DFT (r2SCAN) run on orthorhombic EuGdLuO₄ [#36] finished: unit cell volume (28 atoms) = 406.6 Å³
MACE-MPA-0 (machine-learned potential) run on monoclinic NbV₂Cr₂₁ [#12] finished: cell volume = 587.5 Å³, number of formula units Z = 2
PET-OMAD-S (machine-learned potential) run on tetragonal PdO [#131] finished: unit cell volume = 49.24 Å³, number of formula units Z = 2
DFT (r2SCAN) run on cubic HgF₂ [#225] finished: volume of the conventional unit cell = 170.6 Å³, number of atoms in the cell = 12
vdW-DF3-opt2 run on triclinic NbBr₅ [#2] finished: unit cell volume (Z = 2) = 360.4 Å³
r2SCAN+rVV10 run on orthorhombic BaCuCl₄ [#36] finished: cell volume V = 575.5 Å³, number of formula units Z = 4
GAM run on cubic ZrAu₂Ga [#225] finished: unit cell volume (16 atoms) = 299.7 Å³
r2SCAN+rVV10 run on rhombohedral Li₄CaSb₂ [#166] finished: volume of the unit cell (hexagonal axes, Z = 3) = 454.0 Å³